Computed values

Ti<sub>6</sub>Mn<sub>5</sub>Co (space group No. 71) | r²SCAN | closest Ti–Mn contact distance 2.57 Å | closest Ti–Co contact distance 2.59 Å
Cm<sub>2</sub>Ni<sub>2</sub>Cu (space group No. 71) | r²SCAN | closest Ni–Cu contact distance 2.49 Å | shortest Cm–Ni bond length 2.83 Å
InAl4S7 (space group Pmn21) | r²SCAN | closest Al–S contact distance 2.18 Å | closest In–S contact distance 2.60 Å
Sc2Rh4Pd2B (space group I4/mmm) | r²SCAN | closest Rh–B contact distance 2.06 Å | closest Pd–B contact distance 2.09 Å | closest Sc–Rh contact distance 2.83 Å
Mn<sub>3</sub>Pd<sub>12</sub>Au (space group No. 123) | r²SCAN | closest Mn–Pd contact distance 2.74 Å | minimum Pd–Pd interatomic distance 2.75 Å | closest Pd–Au contact distance 2.77 Å
Ag<sub>6</sub>SbBr<sub>12</sub> (space group No. 148) | r2SCAN+rVV10 | closest Ag–Br contact distance 2.62 Å | closest Sb–Br contact distance 2.74 Å
La<sub>2</sub>Au<sub>4</sub>Ga<sub>3</sub>Si (space group No. 115) | r²SCAN | closest Au–Ga contact distance 2.54 Å | closest Au–Si contact distance 2.56 Å | closest La–Ga contact distance 3.38 Å
YSc<sub>2</sub>Se<sub>3</sub> (space group No. 71) | r²SCAN | closest Sc–Se contact distance 2.70 Å | closest Y–Se contact distance 2.79 Å
tetragonal NdRu₄B₄ (space group I4₁/acd) | r²SCAN | minimum B–B interatomic distance 1.82 Å | closest Ru–B contact distance 2.14 Å | closest Nd–Ru contact distance 2.95 Å
CuC<sub>4</sub>N<sub>10</sub>H<sub>10</sub>Cl<sub>2</sub> (space group No. 2) | r2SCAN+rVV10 | closest N–H contact distance 1.02 Å | closest C–H contact distance 1.09 Å | minimum N–N interatomic distance 1.30 Å | closest C–N contact distance 1.33 Å | closest Cu–N contact distance 1.96 Å | closest Cu–Cl contact distance 2.32 Å
MoRhIr4 (space group Cmmm) | r²SCAN | closest Mo–Ir contact distance 2.66 Å | closest Rh–Ir contact distance 2.67 Å | minimum Ir–Ir interatomic distance 2.71 Å
RaAg<sub>2</sub>SiS<sub>4</sub> (space group No. 23) | r²SCAN | closest Si–S contact distance 2.14 Å | closest Ag–S contact distance 2.48 Å | closest Ra–S contact distance 3.34 Å
MgGa2Cl6 (space group C2/c) | r2SCAN+rVV10 | closest Ga–Cl contact distance 2.17 Å | closest Mg–Cl contact distance 2.39 Å
MgMo<sub>2</sub>O<sub>7</sub> (magnesium dimolybdate) (space group No. 4) | r²SCAN | closest Mo–O contact distance 1.69 Å | closest Mg–O contact distance 1.99 Å
LaMgAuGe<sub>2</sub> (space group No. 119) | r²SCAN | minimum Ge–Ge interatomic distance 2.49 Å | closest Au–Ge contact distance 2.68 Å | closest Mg–Ge contact distance 2.68 Å | closest La–Ge contact distance 3.30 Å
RbK2MnH6 (space group Fm-3m) | r²SCAN | closest Mn–H contact distance 1.66 Å | closest Rb–H contact distance 2.61 Å | closest K–H contact distance 3.05 Å
TiCoPdZn (space group No. 99) | r²SCAN | closest Ti–Co contact distance 2.54 Å | closest Co–Zn contact distance 2.57 Å | closest Pd–Zn contact distance 2.65 Å
SrZn2GaSi (space group I4mm) | r²SCAN | closest Ga–Si contact distance 2.49 Å | closest Zn–Si contact distance 2.56 Å | closest Sr–Si contact distance 3.26 Å
Cs<sub>2</sub>LaPu<sub>3</sub>O<sub>12</sub> (space group No. 12) | r2SCAN+U | closest Pu–O contact distance 1.82 Å | closest La–O contact distance 2.35 Å | closest Cs–O contact distance 3.11 Å
BaLaNi<sub>2</sub>As<sub>2</sub> (space group No. 164) | r²SCAN | closest Ni–As contact distance 2.40 Å | closest La–Ni contact distance 3.14 Å | closest Ba–As contact distance 3.39 Å
β-chromium oxide hydroxide (space group No. 31) | r2SCAN+U | closest O–H contact distance 1.03 Å | closest Cr–O contact distance 1.96 Å
TiO<sub>2</sub> (titania) (space group No. 62) | r²SCAN | closest Ti–O contact distance 1.77 Å
C<sub>6</sub>H<sub>4</sub>CuN<sub>2</sub>O<sub>10</sub> (space group No. 15) | r2SCAN+U+rVV10 | closest O–H contact distance 0.97 Å | closest O–N contact distance 1.23 Å | closest C–O contact distance 1.24 Å | minimum C–C interatomic distance 1.40 Å | closest Cu–O contact distance 1.98 Å
ordered Hf<sub>0.5</sub>Zr<sub>0.5</sub>Ni<sub>2</sub>Ga (space group No. 187) | r²SCAN | closest Ni–Ga contact distance 2.43 Å | closest Hf–Ni contact distance 2.67 Å | closest Zr–Ni contact distance 2.69 Å